Computed values

Co2Sn3Se3 (R-3)
functional: r2SCAN shifted to the HSE06 gap
theoretical excess of the optical onset over the energy gap: 0.30 eV
direct optical absorption onset E_onset at 10 μm⁻¹: 1.78 eV
direct absorption coefficient at 589 nm: 32 per μm
ideal solar cell efficiency η (thickness L = 0.5 μm, direct absorption): 23.0 %

Ag2YTbSe4 (Cmm2, #35)
functional: r2SCAN shifted to the HSE06 gap
remark: 4f levels left out
theoretical excess of the optical onset over the energy gap: 0.50 eV
direct optical absorption onset E_onset at 10 μm⁻¹: 3.02 eV
direct absorption coefficient at 589 nm: 0.0074 per μm
ideal solar cell efficiency η (thickness L = 0.5 μm, direct absorption): 11.7 %